| crystal | symmetry | theory | result |
|---|---|---|---|
| NaAgCdSeS | P3m1 | vdW-DF2 | unit-cell volume (10 atoms) 258.3 Å³ |
| Mg$_4$Pd$_2$GaAl | P$\bar{6}$m2 | PBEsol | unit-cell volume 142.1 Å³; number of formula units Z 1 |
| zinc blende aluminum phosphide | - | PBE | unit-cell volume (8 atoms) 166.9 Å³ |
| Hf$_3$W$_3$Al$_2$C$_4$ | P3m1 | SevenNet-l3i5 (machine-learned potential) | unit-cell volume (12 atoms) 168.2 Å³ |
| NaCaLuH$_6$ | P$\bar{6}$ | Hartree-Fock | unit-cell volume 109.0 Å³; number of formula units Z 1 |
| Fr$_2$NaInF$_6$ | Fm$\bar{3}$m | PET-MAD-S 1.6 (machine-learned potential) | unit-cell volume (Z = 4) 737.7 Å³ |
| PdAuCoSn$_2$ | P3m1 | r²SCAN+rVV10 | unit-cell volume (5 atoms) 89.07 Å³ |
| SrCaBiTaO$_6$ | P2$_1$ | r2SCAN | unit-cell volume 280.4 Å³; number of atoms in the cell 20 |
| Ga$_6$N$_5$P | P31m | r²SCAN+rVV10 | unit-cell volume 150.3 Å³; number of formula units Z 1; volume per atom 12.52 Å³ |
| ordered Mg$_{0.75}$Cd$_{0.25}$ | Pm$\bar{3}$m | r²SCAN+rVV10 | unit-cell volume 85.48 Å³; number of atoms in the cell 4; volume per atom 21.37 Å³ |
| KMg$_2$BO$_3$Cl$_2$ | R32 | PBEsol | unit-cell volume (hexagonal axes, Z = 3) 574.0 Å³ |
| Rb$_3$ReO$_4$ | Imm2 | MACE-MPA-0+D3(BJ) (machine-learned potential) | unit-cell volume 354.9 Å³; number of atoms in the cell 16 |
| HfTiSe2Te2 | P2/m | r2SCAN | unit-cell volume 166.3 Å³; number of formula units Z 1; volume per atom 27.72 Å³ |
| RbZn2GaS4 | C2/c | r2SCAN | unit-cell volume 2956 Å³; number of atoms in the cell 128 |
| MgZn3S2Se2 | P3m1 | r2SCAN | unit-cell volume 175.3 Å³; number of atoms in the cell 8; volume per atom 21.92 Å³ |
| AlGaO$_3$ | P6$_1$ | MACE-MPA-0 (machine-learned potential) | unit-cell volume (Z = 6) 399.2 Å³ |